Formula & Functional & Energy difference ΔE vs. the rock salt (B1) structure [meV atom⁻¹] \\
\hline
B2 magnesium monoxide & BLYP & 799.9 \\